DFT results

Within DD-r2SCANH, triclinic C₁₀H₂₀MgO₁₂ (P1̄) (at 0.5 GPa) is found to have a calculated lowest direct bandgap of 6.127 eV.

The (101̄0) surface of hexagonal BaLi₄ (P6₃/mmc) (outermost layer half a plane of Li, subsurface 2 Ba, 2 Ba, 4 Li and Li) was studied in DFT (r2SCAN), where its E_vac − E_F equals 2.71 eV.

Within DFT (r2SCAN), SeS (C2) is found to have a refractive index for light polarized along the b axis of 2.273, a RI for light linearly polarised in the direction θ = 88° (from z), φ = 180° (from x) of 2.473 and a RI for light linearly polarised in the direction θ = 2° (from z), φ = 0° (from x) of 2.941.

Within r2SCAN+rVV10, monoclinic CsSbBr₆ (C2/m) (remark: elastically unstable) is found to have an elastic tensor component C11 of 20.7 GPa, an elastic tensor component C12 of 6.4 GPa, an elastic tensor component C13 of 12.8 GPa, an elastic tensor component C22 of 26.7 GPa, an elastic tensor component C23 of 3.6 GPa and an elastic tensor component C33 of 21.7 GPa.

Within hybrid DFT (HSE06), a chromium substitutional on lanthanum in a-O₆₀La₄₀ (mean over sites) (remark: this method missed its lab check; a learned potential made the glass) is found to have an unrelaxed charge transition level from E_VBM, +3 → +2 in the +3 geometry of 2.01 eV, a vertical trap depth below the conduction band edge for q = +3 → +2 of 2.75 eV, an unrelaxed charge transition level from E_VBM, +2 → +1 in the +2 geometry of 2.66 eV, a vertical trap depth below the conduction band edge for q = +2 → +1 of 2.10 eV, an unrelaxed charge transition level from E_VBM, +1 → +2 in the +1 geometry of 0.21 eV and a vertical trap depth below the conduction band edge for q = +1 → +2 of 4.55 eV.

tetragonal FeScAs₂O₈ (I4̄m2) was studied in r2SCAN+U, where its calculated bandgap energy equals 2.67 eV.

The (100) surface of monoclinic Ga₂InP₃ (C2) (17.7 Å film) was studied in PBEsol+D3(BJ) (remark: doubtful: it includes the strain energy of another functional's geometry), where its surface formation energy equals 1.06 J m-2.

Within r2SCAN+U, orthorhombic CoLaB₃O₇ (Cmme) (at 600 K) is found to have a phononic part of the thermal conductivity for heat flow along the crystallographic a axis of 5.6 W/(m K), a lattice contribution to the b-axis thermal conductivity of 6.5 W/(m K) and a lattice thermal conductivity κ_l in the c direction of 4.4 W/(m K).

Within DFT (r2SCAN), hexagonal PdBaO₃ (P6₃mc) is found to have an effective mass of electrons of 1.46 mₑ.

Within DFT-PBEsol, atokite (SnPd₃) (+3% biaxial strain in the (110) plane, other dimensions held) (remark: without LO-TO splitting) is found to have a highest-frequency Γ mode without LO–TO splitting of 185 cm-1.

tetragonal AuCuTi (I4mm) was studied in DFT (r2SCAN), where its V_zz at the Ti nucleus equals 1.26 ×10²¹ V/m², its (V_xx − V_yy)/V_zz at the Ti site equals 0.00, its magnitude of the Ti quadrupole coupling constant equals 7.55 MHz, its maximum titanium nuclear quadrupole resonance (NQR) frequency equals 1.62 MHz, its V_zz at the Cu nucleus equals -0.05 ×10²¹ V/m² and its (V_xx − V_yy)/V_zz at the Cu site equals 0.00.

Within DFT (r2SCAN), the (100) surface of tetragonal Rh₂HfY (P4/mmm) (outermost layer 2 Rh, subsurface YHf and, on the other side, outermost layer YHf, subsurface 2 Rh) is found to have a γ_avg of 2.08 J m-2 and a mean direction-averaged surface stress (tensile positive) of -0.4 N/m.

hexagonal PdSrAs (P6₃/mmc) was studied in DFT (r2SCAN), where its elastic shear modulus equals 30.8 GPa, its E equals 80.8 GPa, its negative ratio of transverse to axial strain equals 0.31, its theoretical density equals 6.28 g/cc, its bulk modulus equals 67.0 GPa and its universal anisotropy index A^U equals 0.38.

Within r2SCAN+U, Na3PuCl8 (P2) is found to have a hull distance of 83 meV/atom and a theoretical density of 2.76 g/cc.

Within DFT (r2SCAN), the (203̄) surface of monoclinic W₃Ta₂Si₁₀ (C2/m) is found to have a surface formation energy of 2.43 J m-2.

tetragonal Pt₄ZrMg₂Ge (P4/mmm) was studied in DFT (r2SCAN), where its enthalpy of formation equals -0.78 eV atom⁻¹.

tetragonal PtNi₂Hf₂ (P4/mbm) was studied in DFT (r2SCAN), where its DOS at E_F equals 0.72 per eV per atom.

Ta₄₀W₄₀Si₂₀ metallic glass was studied in DFT (r2SCAN) (remark: a learned potential made the glass; not converged), where its thermopower at 300 K equals 2.1 μV/K.

Antisite zinc on the germanium sublattice in stannite copper zinc germanium sulfide (I4̄2m) (in the growth that favours it most) was studied in r2SCAN with HSE06 band edges (remark: further charges may be stable), where its formation energy (charge -1, Fermi level at VBM) equals 1.91 eV and its formation energy (charge -2, Fermi level at VBM) equals 2.97 eV.

rhombohedral P₂Te₂S (R3̄m) was studied in r2SCAN+D3(BJ), where its lowest Γ-point phonon frequency excluding acoustic modes (imaginary reported as negative) equals 52.74 cm-1.

orthorhombic K₄OBrCl (Cmcm) was studied in r2SCAN+rVV10, where its V_zz at the O nucleus equals 1.27 ×10²¹ V/m², its (V_xx − V_yy)/V_zz at the O site equals 0.01, its magnitude of the O quadrupole coupling constant equals 0.785 MHz, its maximum oxygen nuclear quadrupole resonance (NQR) frequency equals 0.235 MHz, its V_zz at the Br nucleus equals -2.59 ×10²¹ V/m² and its (V_xx − V_yy)/V_zz at the Br site equals 0.19.

A titanium substitutional on antimony in rhombohedral BiSbSe₂Te (R3m) (25% Ti) was studied in r2SCAN+D3(BJ), where its length of lattice vector a equals 4.148 angstrom, its lattice parameter c equals 29.32 angstrom, its ⟨d_NN⟩ (dopant site, 6-fold coordination) equals 2.766 angstrom and its change in average atomic volume equals -2.208 %.

orthorhombic TiGe (Pnma) was studied in DFT (r2SCAN), where its elastic shear modulus equals 78 GPa and its E equals 197 GPa.

rhombohedral Al₄IrRh₂La (R3̄m) was studied in DFT (r2SCAN), where its ε_2^inter(3 eV) equals 9.3 and its ε_2^inter(5 eV) equals 6.9.

Within hybrid DFT (HSE06), a germanium substitutional on indium (6-fold site) in trigonal InAgNi₂ (P3̄m1) (1 in 9) is found to have a density of electronic states g(E) within roughly 0.4 eV on either side of the Fermi level of 0.410 states/eV per atom.

Within r2SCAN+rVV10, CaMnSb2 (P4/nmm) is found to have a V_zz at the Ca nucleus of -0.05 ×10²¹ V/m², a (V_xx − V_yy)/V_zz at the Ca site of 0.00, a magnitude of the Ca quadrupole coupling constant of 0.047 MHz, a maximum calcium nuclear quadrupole resonance (NQR) frequency of 0.010 MHz, a V_zz at the Mn nucleus of 1.31 ×10²¹ V/m² and a (V_xx − V_yy)/V_zz at the Mn site of 0.00.

orthorhombic AlGa₃Hf₄ (Pmm2) was studied in DFT (r2SCAN), where its B_0 equals 129 GPa.

hexagonal Sn₂CuHf₆ (P6̄2m) was studied in DFT (r2SCAN), where its ε_2^inter(0.5 eV) equals 48, its ε_2^inter(0.75 eV) equals 29, its ε_2^inter(1 eV) equals 19, its ε_2^inter(1.25 eV) equals 20, its ε_2^inter(1.5 eV) equals 19 and its ε_2^inter(2 eV) equals 20.

monoclinic NiY₆Te₅ (C2/m) was studied in r2SCAN+rVV10, where its elastic tensor component C44 equals 41.6 GPa, its elastic tensor component C55 equals 43.2 GPa, its elastic tensor component C66 equals 35.4 GPa, its elastic tensor component C15 equals -9.5 GPa, its elastic tensor component C25 equals 10.6 GPa and its elastic tensor component C35 equals 0.0 GPa.

Within r2SCAN+rVV10, TaP(001) [I4₁md]/V₃Sn(100) [Pm3̄n] is found to have a shortest interatomic distance across the interface of 2.49 angstrom.

monoclinic Be₇Mg₃H₂₀ (P2₁) was studied in r2SCANh, where its calculated E_g (direct) equals 5.45 eV, its theoretical density equals 1.03 g/cc and its energy relative to competing phases equals 9 meV/atom.

Within DFT (r2SCAN), In2GaAlP4 (P-4m2) (remark: without LO-TO splitting) is found to have a highest-frequency Γ mode without LO–TO splitting of 431 cm-1.